CoICl (#33) by r2SCAN+U+rVV10 → formation energy from the elements -0.61 eV atom⁻¹
Mn2InGaO6 (R3) by r2SCAN+U → Curie temperature TC 168 K, MFA critical temperature Tc 244 K, Weiss temperature θW 216 K, magnon bandwidth 67 meV, stiffness constant D in the magnon dispersion E = Dq² 69 meV Å², micromagnetic exchange stiffness 2.1 pJ/m
Sr₃IrZn (#59) by r2SCAN → mean atoms-in-molecules (AIM) charge on Sr 1.17 e, mean atoms-in-molecules (AIM) charge on Ir -2.39 e, mean atoms-in-molecules (AIM) charge on Zn -1.13 e
Ca₃Al₂O₆ (#139), chlorine dopant on an oxygen site, on the 4e position, fractional coordinates 0, 0, 0.3 by r2SCAN with HSE06 band edges → ZPL energy for hole capture by the 0 charge state 3.08 eV, reorganization energy for hole capture by the q = 0 defect 1.46 eV, mean phonon energy of the q → q + 1 hole-capture transition with q = 0 69 meV, lower-bound estimate of the Huang–Rhys parameter S for hole trapping in charge state 0 21.0, ΔEb (classical, nonradiative hole capture, q = 0) 0.45 eV, luminescence peak if a centre of charge 0 captures a hole radiatively 1.62 eV
Zr₃Ti₃FeSe₂ (#157) by r2SCAN+rVV10 → D(E) averaged from about 0.4 eV below to about 0.4 eV above EF 0.703 states/eV per atom
La₂Pd₂O₅ (#84), native palladium interstitial, Δμ at the growth limit of lowest defect ΔHf by r2SCAN with HSE06 band edges (remark: further charges may be stable) → defect formation energy at the valence band maximum (q = +1) 1.82 eV, defect formation energy at the valence band maximum (q = 0) 3.58 eV
Ca3Ag7Zn4 (C2/m) by r2SCAN → resistivity × MFP, worst axis 20.8 ×10⁻¹⁶ Ω m²
Nb2VSe4 (C2/m) by r2SCAN → mean atoms-in-molecules (AIM) charge on Nb 1.31 e, mean atoms-in-molecules (AIM) charge on V 1.28 e, mean atoms-in-molecules (AIM) charge on Se -0.97 e